Calculated properties

According to HSEsol, monoclinic strontium gold bismuth oxide (Sr2AuBiO6) [C2/m] has a theoretical minimum vertical band gap of 2.961 eV and a m_h* (harmonic average over directions) of 2.171 m_e. According to DD-PBE0, monoclinic Pb3Sb2O8 [C2/m] has a theoretical minimum vertical band gap of 3.475 eV. At the HSE06 level, monoclinic Sn2CdZnCu4S8 [C2] (-2% isotropic strain within the (001) plane) shows a theoretical minimum vertical band gap of 1.401 eV, a total energy per atom referenced to zero strain of 6.881 meV/atom and an avg. in-plane stress (+ = tension) of -2.547 GPa. According to HSE06, cubic barium thorium fluoride (BaThF6) [Fm-3m] has a theoretical minimum vertical band gap of 8.363 eV. According to HSE06, rhombohedral AlB6N4P3 [R3m] (+1.5% isotropic strain within the (0001) plane) has a theoretical minimum vertical band gap of 1.938 eV, a total energy per atom referenced to zero strain of 6.703 meV/atom and an avg. in-plane stress (+ = tension) of 7.722 GPa. At the HSE06 level, the (11-20) trigonal CdNa2STe surface [P3m1] (6.8 Å thick) shows a theoretical minimum vertical band gap of 2.484 eV. At the SCAN0 level, trigonal cesium lithium zirconium fluoride (CsLiZrF6) [P312] shows a theoretical minimum vertical band gap of 10.36 eV. At the PBEsol level, Zn6S2Te3Se [P1] (at 2 GPa) shows a theoretical minimum vertical band gap of 1.294 eV. At the r2SCAN+D3(BJ) level, rhombohedral InZnAsSe [R3m] shows a theoretical minimum vertical band gap of 0.593 eV. According to HSE06, rhombohedral Mg5SSeTe3 [R3m] (under uniaxial strain of +1.2% in the [1-100] direction) has a theoretical minimum vertical band gap of 2.481 eV, a total energy per atom referenced to zero strain of 0.563 meV/atom and a σ_uniaxial (tensile > 0) of 0.522 GPa. At the r2SCAN level, orthorhombic ordered In0.625Ga0.375N [C222] shows a theoretical minimum vertical band gap of 0.650 eV. At the HSE06+D3(BJ) level, ZrPt2S2Se4 [C2/m] shows a theoretical minimum vertical band gap of 1.130 eV, a m_h* (harmonic average over directions) of 0.390 m_e, a Voigt–Reuss–Hill shear modulus of 29.54 GPa, a Young's modulus (Voigt–Reuss–Hill average) of 73.99 GPa and a Poisson's ratio ν_H in the Hill approximation of 0.252.